Computed values

compound; symmetry; method; result
tetragonal AlZn2MgCa; #119; SG4; unit cell volume (10 atoms) 203.4 Å³
orthorhombic Rh4FeLa2B4; #69; PBEsol; unit cell volume (44 atoms) 590.0 Å³
monoclinic Sn4IrRuCa2; #6; r²SCAN; "unit cell volume 178.4 Å³; number of formula units Z 1; volume per atom 22.29 Å³"
rhombohedral EuBa2B6O12; #148; r²SCAN; "unit cell volume (hexagonal axes, Z = 3) 832.2 Å³; volume per atom 13.21 Å³"
tetragonal AlScLa2Se6; #123; r²SCAN; unit cell volume (Z = 1) 252.0 Å³
triclinic Al2Au5Cu2; #1; r²SCAN; "unit cell volume 280.6 Å³; number of formula units Z 2"
Cu3Si; Pmm2; HISS; "unit cell volume (Z = 1) 47.91 Å³; volume per atom 11.98 Å³"
CrP; P63/mmc; PET-MAD-S 1.6 (machine-learned potential); "unit cell volume (Z = 2) 48.28 Å³; volume per atom 12.07 Å³"
tetragonal Al5CoNi4; #123; r²SCAN; "unit cell volume 116.2 Å³; number of formula units Z 1"
NiAs-type MoN; #194; MACE-MPA-0 (machine-learned potential); unit cell volume (Z = 2) 39.74 Å³
monoclinic Mo2S2SeTe; #12; r²SCAN+D3(BJ); unit cell volume (24 atoms) 495.8 Å³
cubic MoTa2Ti; #216; PET-OMat-S (machine-learned potential); "unit cell volume 274.9 Å³; number of atoms in the cell 16"